compound & space group & case & method & remark & result \\
\hline
FeAsTe & P2$_1$/c, No. 14 & - & r2SCAN & - & bandgap temperature coefficient dE_g/dT at 300 K -0.34 meV/K; zero-point renormalisation (ZPR) of E$_g$ -70 meV; band gap renormalization at 300 K -134 meV; ΔE$_g$ (0 K → 300 K) -64 meV; directionally averaged high-frequency permittivity 21.30 \\
Ti$_3$Cu$_4$In$_2$ & P-3m1, No. 164 & - & r2SCAN & - & interband imaginary permittivity ε″ at 3 eV 14; interband imaginary permittivity ε″ at 5 eV 11 \\
MgW4O12 & P1 & - & HSE06 & - & maximum absolute local magnetic moment on W (atomic-sphere integration) 0.34 μB \\
KGaCr2O8 & P-3 & - & r2SCAN & - & calculated band gap 2.77 eV \\
Mg2AgAu5 & I4/mmm & - & r2SCAN & - & average imaginary part of the interband relative permittivity (800–2500 nm) 15 \\
Sc$_6$RuBi$_2$ & P-62m, No. 189 & - & r2SCAN & - & electronic density of states at the Fermi level N(E$_F$) 0.70 per eV per atom \\
AlZrSbO$_6$ & P4$_2$nm, No. 102 & mobile holes (h⁺) & HSE06 + SOC & - & Seebeck coefficient S at T = 600 K and doping concentration 1e+18 cm⁻³ 650 μV K⁻¹; Seebeck coefficient S at T = 600 K and doping concentration 1e+19 cm⁻³ 452 μV K⁻¹; Seebeck coefficient S at T = 600 K and doping concentration 1e+20 cm⁻³ 258 μV K⁻¹; Seebeck coefficient S at T = 600 K and doping concentration 1e+21 cm⁻³ 94 μV K⁻¹ \\
AlSe (aluminum monoselenide) & P6$_3$mc, No. 186 & isolated sheet, 4 layers & BLYP+D3(BJ) & - & cleavage energy 0.56 J/m² \\
Cs$_2$Ni$_3$S$_4$ & P6$_3$/mmc, No. 194 & substitutional strontium on the cesium site, in the growth that favours it most & r2SCAN+rVV10 with HSE06 band edges & further charges may be stable & defect formation energy at mid-gap 1.80 eV \\
hexagonal WN (10-10)/tetragonal KGa$_3$ (112) interface & - & - & r2SCAN+rVV10 & - & shortest interatomic distance across the interface 2.03 Å; interface dipole 1.59 eV \\
Mg12RuIn6 & R-3 & - & r2SCAN & - & absolute value of eQV_zz/h at the indium nucleus 138 MHz; maximum indium nuclear quadrupole resonance (NQR) frequency 21.3 MHz \\
ordered IrGa$_{0.5}$Al$_{1.5}$ & Pmc2$_1$, No. 26 & - & r2SCAN & - & iridium 5d occupation number per atom 8.2; band center ε_5d − E$_F$ of occupied Ir states -3.22 eV; gallium 4s occupation number per atom 1.0; band center ε_4s − E$_F$ of occupied Ga states -6.94 eV; gallium 4p occupation number per atom 2.1; band center ε_4p − E$_F$ of occupied Ga states -4.10 eV \\
Ti$_9$W$_4$Co & P6$_3$/mmc, No. 194 & - & r2SCAN & - & interband imaginary permittivity ε″ at 0.5 eV 76; interband imaginary permittivity ε″ at 0.75 eV 63; interband imaginary permittivity ε″ at 1 eV 49; interband imaginary permittivity ε″ at 1.25 eV 41; interband imaginary permittivity ε″ at 1.5 eV 34; interband imaginary permittivity ε″ at 2 eV 26 \\
LaPt2CuZn & I-4m2 & - & r2SCAN & - & interband imaginary permittivity ε″ at 0.5 eV 67; interband imaginary permittivity ε″ at 0.75 eV 61; interband imaginary permittivity ε″ at 1 eV 36; interband imaginary permittivity ε″ at 1.25 eV 16; interband imaginary permittivity ε″ at 1.5 eV 14; interband imaginary permittivity ε″ at 2 eV 14 \\
cubic SrSe (100)/orthorhombic LaOS (201) & - & - & r2SCAN+rVV10 with HSE06 band edges & - & hole barrier from SrSe into LaOS -0.173 eV; electron barrier from LaOS into SrSe 0.254 eV \\
BaCaZnNSb & P2$_1$/m, No. 11 & - & WC & - & volume 24.5 A^3/atom \\